Computed values

Calculations on inverse perovskite AuORb₃ with r2SCAN meta-GGA yield a density ρ of 4.66 g cm⁻³, an E_hull (compound itself excluded from the hull) of 20 meV atom⁻¹ and an energy of cohesion of 2.45 eV/atom.
With r2SCAN+rVV10, we obtain for amorphous Sb11Te82S7 (remark: a learned potential made the glass) a density ρ of 5.658 g cm⁻³, an E-modulus of 20.201 GPa, an average CN of 2.369, an average nearest-neighbor bond length of 2.824 Å and an energy of formation ΔE_f of 0.073 eV/atom.
Calculations on BaLaO₅Sb [P2₁/c] with r2SCAN meta-GGA yield a density ρ of 6.49 g cm⁻³, an E_hull (compound itself excluded from the hull) of 71 meV atom⁻¹ and an energy of cohesion of 5.54 eV/atom.
Calculations on CuMnS₃Sr [P2₁/m] with r2SCAN meta-GGA yield a density ρ of 4.35 g cm⁻³.
With r2SCAN meta-GGA, we obtain for Bi₂O₈TiW [P222₁] a density ρ of 8.05 g cm⁻³, an E_hull (compound itself excluded from the hull) of 22 meV atom⁻¹ and an energy of cohesion of 5.52 eV/atom.
With r2SCAN meta-GGA, we obtain for amorphous Fe₀.₆₅Ti₀.₀₇B₀.₂₈ (remark: a learned potential made the glass) a density ρ of 6.948 g cm⁻³ and an energy of formation ΔE_f of -0.078 eV/atom.
With r2SCAN meta-GGA, we obtain for Sr2MgAg2 [C2/c] a density ρ of 4.69 g cm⁻³, an E_hull (compound itself excluded from the hull) of 10 meV atom⁻¹, an energy of cohesion of 2.45 eV/atom and a N(E_F) of 0.54 per eV per atom.
Calculations on Re₂S₂SeTe [Imm2] (1/1 superlattice) with r2SCAN meta-GGA yield a density ρ of 8.741 g cm⁻³, a mean distance to the closest neighbouring atom of 2.457 Å, an a of 6.937 Å, a b lattice parameter of 7.149 Å, a c lattice constant of 9.854 Å and a mean Te–neighbor distance (3 nearest neighbors) of 2.788 Å.
Calculations on AuF₆Y [P4₂/m] with r2SCAN meta-GGA yield a density ρ of 4.05 g cm⁻³, an E_hull (compound itself excluded from the hull) of 57 meV atom⁻¹ and an energy of cohesion of 4.38 eV/atom.
Calculations on Al6W3O16 [P-1] with r2SCAN+U yield a density ρ of 6.34 g cm⁻³ and an E_hull (compound itself excluded from the hull) of 20 meV atom⁻¹.
Calculations on LuMgZn₂ [Fm3̄m] with r2SCAN meta-GGA yield a density ρ of 7.35 g cm⁻³, an E_hull (compound itself excluded from the hull) of -15 meV atom⁻¹, an energy of cohesion of 2.56 eV/atom and a N(E_F) of 0.32 per eV per atom.
Calculations on WC-type MoN [P-6m2] with r2SCAN meta-GGA yield a density ρ of 9.06 g cm⁻³, an energy of cohesion of 5.62 eV/atom and a N(E_F) of 0.53 per eV per atom. Experiment gives MoN (hexagonal) a density of 9.2 g/cm³ (298 K).
Calculations on In₁₂Mg₆Zn [R3̄] with r2SCAN meta-GGA yield a density ρ of 5.80 g cm⁻³.
With r2SCAN+U, we obtain for Ni₄O₉Ta₂ [P3̄c1] a density ρ of 7.73 g cm⁻³ and an E_hull (compound itself excluded from the hull) of 17 meV atom⁻¹.
With r2SCAN+rVV10, we obtain for amorphous Sn₀.₆₆Hf₀.₁₈In₀.₁₆O₁.₉₂ (remark: a learned potential made the glass) a density ρ of 7.19 g cm⁻³.
With r2SCAN+rVV10, we obtain for amorphous Ge₀.₂₁As₀.₂₂Se₀.₅₁S₀.₀₆ (remark: a learned potential made the glass) a density ρ of 4.24 g cm⁻³.